Computed values

CaPd$_{2}$Zn$_{4}$ in P4$_{2}$/mnm was studied in r2SCAN, where its atomic volume equals 17 Å³/atom. Within r2SCAN, AlPSZn in R3m (at 300 K) is found to have a lattice component of thermal conductivity (κ$_{l}$) of 22 W m-1 K-1, an isotopically pure κ$_{ph}$ of 22 W m-1 K-1, a polycrystalline lattice thermal conductivity (100 nm grain size) of 9.6 W m-1 K-1, a phonon thermal diffusivity of 12 mm²/s, a volumetric heat capacity at constant volume of 1.78 MJ/(m³ K) and a heat-capacity-weighted phonon–phonon linewidth in per cent of frequency of 0.85. Sr2Pd6SiP in R-3m was studied in r2SCAN, where its unscreened Drude ħω_p equals 3.21 eV, its minimum unscreened plasma energy over polarizations equals 2.51 eV, its energy of the lowest-lying plasmon equals 10.31 eV, its total solar absorptance of an opaque surface equals 48 %, its luminous transmittance of a 10 nm thick film equals 30 % and its width of the hyperbolic frequency range equals 0.00 eV. Within r²SCAN+rVV10, cubic Co$_{2}$FeGa(110)/cubic BP(110) is found to have a minimum distance across the interface d$_{min}$ of 2.08 Å and an interfacial dipole of -0.64 eV. CdPb$_{5}$Se$_{3}$Te$_{3}$ in P3m1 (-4.5% biaxial strain in the (11-20) plane) was studied in PBEsol, where its atomic volume equals 28 Å³/atom. Within r2SCAN, Ir$_{2}$RuSc$_{8}$ in C2/m is found to have an Im ε$_{inter}$ at ħω = 3 eV of 14 and an Im ε$_{inter}$ at ħω = 5 eV of 8.7. Within r2SCAN, the (11-20) surface of NbCu2 in P6/mmm is found to have a surface formation energy of 2.4 J/m2. Within r²SCAN+rVV10, F$_{4}$HgLiTl in P2$_{1}$/m is found to have an E$_{f}$ of -2.1 eV per atom. Within HSE06, C$_{22}$H$_{14}$BrN$_{3}$ in Cc is found to have a calculated band gap E$_{g}$ of 3.2 eV. Within HSE06, Be on B's site in PrBO3 in Pnma (remark: further charges may be stable; 4f levels left out) is found to have a (+1/-1) thermodynamic transition level above the valence band edge of 0.87 eV and a (+1/-1) thermodynamic transition level below the conduction band edge of 5.47 eV. Within r2SCAN, Au$_{4}$NiZn$_{3}$ in P4/mmm is found to have an Im ε$_{inter}$ at ħω = 0.5 eV of 99, an Im ε$_{inter}$ at ħω = 0.75 eV of 44, an Im ε$_{inter}$ at ħω = 1 eV of 28, an Im ε$_{inter}$ at ħω = 1.25 eV of 23, an Im ε$_{inter}$ at ħω = 1.5 eV of 20 and an Im ε$_{inter}$ at ħω = 2 eV of 13. Within r2SCAN, As$_{2}$FeHf$_{6}$ in P$\bar{6}$2m is found to have a DOS(E$_{F}$) (with SOC) of 0.58 per eV per atom. Measurements on GaS (P63/mmc) find a formation enthalpy of -209.3 kJ/mol (298 K). Within LDA, beta-GaS in P63/mmc (started as P63/mmc) is found to have an E$_{f}$ of -0.7 eV per atom. When unstrained Xe (solid, Fm-3m) is measured, the exciton binding energy is 1 eV (single crystal, n=1 Frenkel exciton) and the refractive index is 1.443 (at 546.1 nm, solid at the triple point). Xe in Im-3m (+1.2% shear strain between [001] and [110]) was studied in HSE06+BSE, where its binding energy of the lowest Q = 0 exciton equals 1.599 eV, its energy of the lowest optically active exciton equals 5.767 eV and its index of refraction n at a wavelength of 589 nm accounting for electron-hole attraction equals 1.596. FePRu in Pnma was studied in r2SCAN, where its B$_{0}$ equals 214 GPa. amorphous In74Mg26 oxide was studied in r²SCAN+rVV10 (remark: a learned potential made the glass), where its harmonic c$_{V}$ at 100 K equals 0.175 kJ/(kg K), its harmonic c$_{V}$ at 150 K equals 0.262 kJ/(kg K), its harmonic c$_{V}$ at 200 K equals 0.330 kJ/(kg K), its harmonic c$_{V}$ at 250 K equals 0.378 kJ/(kg K), its harmonic c$_{V}$ at 300 K equals 0.412 kJ/(kg K) and its harmonic c$_{V}$ at 400 K equals 0.453 kJ/(kg K).